DFT results

r2SCAN run on tetragonal CdPdZr4 in P4/mmm finished: net magnetic moment = 0.00 μB per formula unit
r2SCAN run on rhombohedral Al8MgCa3 in R3m finished: net magnetic moment = 0.00 μB per formula unit
HSE06 run on tetragonal ScSmSi in I4/mmm finished: net magnetic moment = 6.01 μB per formula unit
HSE06 run on cubic V3ZnO4 in Pm-3m finished: net magnetic moment = 0.00 μB per formula unit
r2SCAN run on tetragonal V4O5 in I4/m finished: net magnetic moment = 0.00 μB per formula unit
r2SCAN run on orthorhombic AlV2 in Immm finished: net magnetic moment = 0.00 μB per formula unit
r2SCAN run on trigonal K3Ni3GeTa3O17 in P3m1 finished: net magnetic moment = 0.00 μB per formula unit
r2SCAN+rVV10 run on monoclinic RhTa5 in C2/m finished: net magnetic moment = 0.00 μB per formula unit
HSE12s run on Ni3In in P63/mmc (remark: other calculations of this phase find no net moment) finished: net magnetic moment = 2.48 μB per formula unit
r2SCAN+rVV10 run on MgV2N4 in P-3m1 finished: net magnetic moment = 0.00 μB per formula unit
LDA run on MnS6F2 in C2/m (remark: not the ground state) finished: net magnetic moment = 5.00 μB per formula unit
r2SCAN run on hexagonal Al2Cu3Sc in P63/mmc finished: net magnetic moment = 0.00 μB per formula unit